Calculated properties

## monoclinic Ca1 Fe2 O12 Si4 in C2
DFT-PBEsol results
remark: not the ground state
net moment: 10.00 μB per formula unit